Computed values

Within DFT-r2SCAN, Bi12NbO20 (I23) is found to have a single-crystal elastic constant C11 of 108 GPa, a single-crystal elastic constant C12 of 27.1 GPa and a single-crystal elastic constant C44 of 24.3 GPa.

Cu₄Gd₄Rb₂S₉ (C2/m) was studied in DFT-r2SCAN, where its single-crystal elastic constant C44 equals 30.2 GPa, its single-crystal elastic constant C55 equals 31.7 GPa, its single-crystal elastic constant C66 equals 39.2 GPa, its single-crystal elastic constant C15 equals 5.2 GPa, its single-crystal elastic constant C25 equals 1.8 GPa and its single-crystal elastic constant C35 equals -4.7 GPa.

Ga₂AuIrSr (P4/nmm) was studied in DFT-r2SCAN, where its single-crystal elastic constant C11 equals 140 GPa, its single-crystal elastic constant C12 equals 57.6 GPa, its single-crystal elastic constant C13 equals 95.3 GPa, its single-crystal elastic constant C33 equals 134 GPa, its single-crystal elastic constant C44 equals 29.2 GPa and its single-crystal elastic constant C66 equals 8.7 GPa.

C10H13ClO2 (P21) was studied in r²SCAN+rVV10, where its single-crystal elastic constant C11 equals 14.7 GPa, its single-crystal elastic constant C12 equals 11.7 GPa, its single-crystal elastic constant C13 equals 9.2 GPa, its single-crystal elastic constant C22 equals 15.5 GPa, its single-crystal elastic constant C23 equals 9.4 GPa and its single-crystal elastic constant C33 equals 19.6 GPa.

Within DFT-r2SCAN, OsNa₂O₅ (Cc) is found to have a single-crystal elastic constant C46 of 3.2 GPa.

Al₄Zn₂La₃ (C2/m) was studied in DFT-r2SCAN, where its single-crystal elastic constant C46 equals -4.1 GPa.

BiSn₂Ca₅ (I4/mcm) was studied in DFT-r2SCAN, where its single-crystal elastic constant C11 equals 79.8 GPa, its single-crystal elastic constant C12 equals 18.9 GPa, its single-crystal elastic constant C13 equals 20.4 GPa, its single-crystal elastic constant C33 equals 50.3 GPa, its single-crystal elastic constant C44 equals 28.1 GPa and its single-crystal elastic constant C66 equals 33.8 GPa.

Ni₂ScP₂ (P3̄m1) was studied in DFT-r2SCAN, where its single-crystal elastic constant C11 equals 213 GPa, its single-crystal elastic constant C12 equals 87.8 GPa, its single-crystal elastic constant C13 equals 113 GPa, its single-crystal elastic constant C33 equals 200 GPa, its single-crystal elastic constant C44 equals 63.8 GPa and its single-crystal elastic constant C14 equals 15.1 GPa.

Within DFT-r2SCAN, In₅RhNd (P4/mmm) is found to have a single-crystal elastic constant C11 of 141 GPa, a single-crystal elastic constant C12 of 39.3 GPa, a single-crystal elastic constant C13 of 48.0 GPa, a single-crystal elastic constant C33 of 137 GPa, a single-crystal elastic constant C44 of 39.0 GPa and a single-crystal elastic constant C66 of 38.6 GPa.

Al₂La₂GeS₈ (Cmc2₁) was studied in DFT-r2SCAN, where its single-crystal elastic constant C11 equals 115 GPa, its single-crystal elastic constant C12 equals 48.5 GPa, its single-crystal elastic constant C13 equals 32.3 GPa, its single-crystal elastic constant C22 equals 105 GPa, its single-crystal elastic constant C23 equals 29.0 GPa and its single-crystal elastic constant C33 equals 64.7 GPa.

BaFeB (P4/nmm) was studied in r²SCAN+rVV10, where its single-crystal elastic constant C11 equals 119 GPa, its single-crystal elastic constant C12 equals -6.9 GPa, its single-crystal elastic constant C13 equals 16.2 GPa, its single-crystal elastic constant C33 equals 59.3 GPa, its single-crystal elastic constant C44 equals 2.8 GPa and its single-crystal elastic constant C66 equals 50.5 GPa.

Within DFT-r2SCAN, LaMn2B6 (Immm) is found to have a single-crystal elastic constant C44 of 210 GPa, a single-crystal elastic constant C55 of 176 GPa and a single-crystal elastic constant C66 of 187 GPa.

Within r²SCAN+rVV10, Mo₂TaSe₄S₂ (R3m) is found to have a single-crystal elastic constant C11 of 193 GPa, a single-crystal elastic constant C12 of 54.2 GPa, a single-crystal elastic constant C13 of 10.9 GPa, a single-crystal elastic constant C33 of 50.5 GPa, a single-crystal elastic constant C44 of 13.6 GPa and a single-crystal elastic constant C14 of 1.0 GPa.

Pt₂SrAs₂ (P2₁/c) was studied in DFT-r2SCAN, where its single-crystal elastic constant C11 equals 160 GPa, its single-crystal elastic constant C12 equals 78.2 GPa, its single-crystal elastic constant C13 equals 87.5 GPa, its single-crystal elastic constant C22 equals 126 GPa, its single-crystal elastic constant C23 equals 90.5 GPa and its single-crystal elastic constant C33 equals 148 GPa.

TaAuS₂ (P6₃/mmc) was studied in DFT-r2SCAN, where its single-crystal elastic constant C11 equals 179 GPa, its single-crystal elastic constant C12 equals 49.4 GPa, its single-crystal elastic constant C13 equals 85.1 GPa, its single-crystal elastic constant C33 equals 394 GPa and its single-crystal elastic constant C44 equals 28.3 GPa.

GaAg₃Ca₂ (Cm) was studied in DFT-r2SCAN, where its single-crystal elastic constant C11 equals 76.8 GPa, its single-crystal elastic constant C12 equals 48.7 GPa, its single-crystal elastic constant C13 equals 39.0 GPa, its single-crystal elastic constant C22 equals 92.9 GPa, its single-crystal elastic constant C23 equals 45.1 GPa and its single-crystal elastic constant C33 equals 79.2 GPa.